| Formula | Space group | System | Method | Result | lab value |
|---|---|---|---|---|---|
| Ba2AgCuTe2F2 | P-4m2 | - | LDA | CBM effective mass 0.26 mₑ | - |
| LaOCl(001) (P4/nmm)/SrS(100) (Fm-3m) | - | - | r²SCAN+rVV10 | work of separation (WoS) 0.689 J/m^2; shortest nearest-neighbour distance across the interface 2.83 Å; interface dipole barrier 1.01 eV | - |
| RhPSe | P2_13 | - | BSE on r²SCAN | X-ray linear dichroism (XLD) at the phosphorus K edge 0.00 Mb; Bethe-Salpeter exciton binding energy E_b of the first P 1s absorption peak -0.3 eV | - |
| PdAl6 | Cmcm | - | r2SCAN | Im ε_inter at ħω = 0.5 eV 167; Im ε_inter at ħω = 0.75 eV 116; Im ε_inter at ħω = 1 eV 84; Im ε_inter at ħω = 1.25 eV 55; Im ε_inter at ħω = 1.5 eV 43; Im ε_inter at ħω = 2 eV 27 | - |
| ErCuSn | P63/mmc | - | r2SCAN | shear modulus G 50.1 GPa; elastic modulus 125 GPa; transverse contraction ratio 0.25; density 9.17 g/cm^3; hydrostatic bulk modulus 78.7 GPa; universal anisotropic index 0.46 | - |
| TlNpWO6 | C2/m | - | r2SCAN | electron density-of-states effective mass 0.95 mₑ; 300 K effective density of conduction-band states N_C 2.3e+19 cm⁻³; ΔE to next CB (same spin) 0.30 eV; absolute energy difference between the majority- and minority-spin conduction band edges 0.42 eV; hole mass 2.5 mₑ; hole density-of-states effective mass 3.3 mₑ | - |
| Rb2CuV2O4(PO4)2 | P2_1/c | - | r2SCAN | Cu magnetic moment 0.70 Bohr magnetons | - |
| 2H-WS2 | P63/mmc | - | r²SCAN+rVV10 | vibrational free energy F_vib at T = 50 K 53 meV/atom; vibrational free energy F_vib at T = 100 K 51 meV/atom; vibrational free energy F_vib at T = 200 K 41 meV/atom; vibrational free energy F_vib at T = 298 K 22 meV/atom; vibrational free energy F_vib at T = 600 K -75 meV/atom; vibrational free energy F_vib at T = 1000 K -261 meV/atom | - |
| Cu3GeSeS3 | Cm | - | r2SCAN | L* value 56; CIELAB a* (+ red, − green) -2; CIE 1976 b* coordinate 5; C* value in CIELAB color space 6 | - |
| V4MoMn | P4/mmm | - | r2SCAN | worst-axis ρ_0λ 29.4 ×10⁻¹⁶ Ω m² | - |
| Sr2CrUO6 | P2_1/c | - | r²SCAN+U | electron density-of-states effective mass 7.5 mₑ; 300 K effective density of conduction-band states N_C 5.2e+20 cm⁻³; ΔE to next CB (same spin) 0.11 eV; hole density-of-states effective mass 33 mₑ; valence band effective density of states N_v at 300 K 4.7e+21 cm⁻³; valence-band separation E_v1 − E_v2 within the VBM spin channel 0.21 eV | - |
| NaRaTaSe4 | P21/m | - | r²SCAN+rVV10 | V_zz(Ta) -8.53 ×10²¹ V/m²; tantalum electric field gradient (EFG) asymmetry parameter 0.82; magnitude of e²qQ/h at the Ta site 654 MHz; maximum tantalum nuclear quadrupole resonance (NQR) frequency 130 MHz | - |
| strontium hafnate (SrHfO3) | Cmcm | (010)-plane biaxial strain: +1.5% | r2SCAN | minimum optical phonon frequency ω_min at the Γ point (imaginary modes negative) -85.29 cm⁻¹; mean clamped-ion dielectric constant 4.075; mean long-wavelength refractive index 2.019 | - |
| Mn2Nb5O4 | I4/mmm | double counting: following, bands: pbesol, kelvin: 600 | PBEsol+DMFT at 600 K | spectral weight on magnetic ions normalised to the total at the poorer edge of the DMFT energy gap, assigned 0 if there is no gap or a broad band sets it 0.00 % | - |
| KMnBi | P4/nmm | - | r²SCAN+rVV10 | average Bader volume of K 23.7 Å3; average Bader volume of Mn 18.1 Å3; average Bader volume of Bi 50.0 Å3 | - |
| LaRh6Ga12 | R-3m | - | r2SCAN | La 5d electron count per atom (filled states) 2.0; DOS-weighted average of E − E_F over occupied La 5d states -2.58 eV; La 4f electron count per atom (filled states) 0.2; DOS-weighted average of E − E_F over occupied La 4f states -1.31 eV; Rh 4d electron count per atom (filled states) 8.4; DOS-weighted average of E − E_F over occupied Rh 4d states -2.72 eV | - |
| Ag2BiO3 | Pnn2 | - | r2SCAN | high-frequency dielectric constant 8.43; lattice contribution to the static dielectric constant 12.7; refractive index n 2.90; birefringence magnitude 0.151; reflectance R (hν < E_g) 0.238; electronic contribution to the polarizability 15.5 Å³ per formula unit | - |
| magnesium hexafluorostannate (MgSnF6) | R-3 | temperature: 600 K | r2SCAN | median mean free path (MFP) of heat-conducting phonons 7.6 nm; median group speed of heat-conducting phonon modes 2.7 km s⁻¹; median lifetime of heat-carrying phonons 2.7 ps | - |
| calcite LuBO3 | R-3c | - | G0W0@r²SCAN (with r²SCAN's spin-orbit coupling added) | computed E_g^dir (G0W0+SOC) 8.20 eV; computed energy of the minimum direct gap above E_g in G₀W₀ with SO coupling 0.35 eV | - |
| arsenopyrite-type FeAsTe | - | - | derived from AMSET without the carriers' screening of phonons (r²SCAN's bands fitted to HSE06's, with spin-orbit coupling), and from the phonons' Boltzmann equation (r²SCAN+rVV10) | maximum figure of merit zT under electron doping at 300 K based on the computed lattice thermal conductivity 0.079 | - |
| sillenite Bi12ZnO20 | - | - | r2SCAN | V_zz(Bi) -63.5 ×10²¹ V/m²; bismuth electric field gradient (EFG) asymmetry parameter 0.18; magnitude of e²qQ/h at the Bi site 648 MHz; maximum bismuth nuclear quadrupole resonance (NQR) frequency 108 MHz; V_zz(Zn) 0.00 ×10²¹ V/m² | - |
| h-boron nitride | P6_3/mmc | temperature: 300 K | r²SCAN+rVV10 | κ_L,a 290 W m⁻¹ K⁻¹; κ_ph ∥ b 290 W m⁻¹ K⁻¹; lattice thermal conductivity along the c axis 6.5 W m⁻¹ K⁻¹ | thermal conductivity = 400 W/(m K) (hexagonal, in the basal plane, 298 K, bulk, approximate), thermal conductivity = 3 W/(m K) (hexagonal, along c, approximate value) |
| Y2CoRuZn | Imm2 | - | r2SCAN | average Bader volume of Y 16.3 Å3; average Bader volume of Co 19.5 Å3; average Bader volume of Ru 26.0 Å3; average Bader volume of Zn 18.6 Å3 | - |
| Pd2AuZn3 | P4/mmm | Ag_Pd, with 25% silver | AM05 | density of electronic states g(E) within roughly 0.4 eV on either side of the Fermi level 0.311 states/eV per atom | - |